DFT results

crystal & space group & system & functional & remark & result & lab value \\
\hline
Ba₂La₂Sb₃ & I2₁3, no. 199 & - & a learned potential, quasi-harmonic to first order, on a structure that the potential relaxed and DFT didn't & - & average linear thermal expansion coefficient at 300 K (machine-learning potential) 12.5 10⁻⁶/K; mean linear thermal expansion coefficient from 300 to 1000 K predicted by a machine-learning potential 12.7 10⁻⁶/K; Grüneisen γ (300 K, ML potential) 1.54; (∂P/∂T)_V at 300 K from a machine-learned interatomic potential 1.79 MPa/K; α_a(300 K) from a machine-learned interatomic potential 12.5 10⁻⁶/K; α_b (300 K, MLIP) 12.5 10⁻⁶/K & - \\
In2GaAlO6 & P-6m2 & +2% biaxial strain in the (0001) plane & GW (G₀W₀@PBE) & - & calculated electronic band gap 2.83 eV & - \\
LiH₂N & C2, no. 5 & neutral vacant lithium site (VLi) (14-fold site), 32-atom supercell, elemental reference states & DFT-LDA & doubtful: it includes the strain energy of another functional's geometry & formation energy 3.63 eV & - \\
D023 TiAl3 & I4/mmm & - & r2SCAN with the coupling to phonons & - & Sommerfeld constant γ from r2SCAN 3.42 mJ/(mol K²) & - \\
ThReAl & Imma, no. 74 & - & isotropic Eliashberg theory in PBEsol & - & superconducting critical temperature T_c from the isotropic Eliashberg equations 4.1 K & - \\
cubic K2SnBr6 & Fm-3m & - & an independent-particle absorption spectrum (r2SCAN, shifted to HSE06's gap) & - & threshold energy hν for an absorption coefficient of 1 per micron 2.84 eV; ε_∞ (IPA) 3.41; difference in optical absorption threshold between polarizations 0.00 eV; calculated optical absorption edge minus bandgap 0.57 eV & - \\
Li₃NbO₄ & I4̄3m, no. 217 & - & HSE06 hybrid DFT & - & calculated electronic band gap 5.50 eV & - \\
LaGaSi & I4₁md, no. 109 & - & r2SCAN meta-GGA & - & mass per unit volume 5.83 g/cm³; energy above the lowest-energy combination of other phases -14 meV/atom; energy of cohesion 4.62 eV atom⁻¹; density of states at the Fermi energy 0.27 per eV per atom & - \\
SrVO₂N & P4mm, no. 99 & - & r2SCAN meta-GGA & - & energy above the lowest-energy combination of other phases 63 meV/atom & - \\
Cs₂Mn₄SnSb₂ & I4/mmm, no. 139 & - & r2SCAN+rVV10 & - & net magnetic moment μ 0.00 μB per atom & - \\
ordered AlSe₀.₅S₀.₅ & - & 2D form, bilayer, 180° twist, Se on top of S & HSE06 hybrid DFT & - & calculated E_g (direct) 3.334 eV & - \\
m-HfO₂(010) surface & - & 10.4 Å thin film & DFT-LDA & - & calculated electronic band gap 1.88 eV & bulk HfO2 (monoclinic, P21/c): band gap = 5.8 eV \\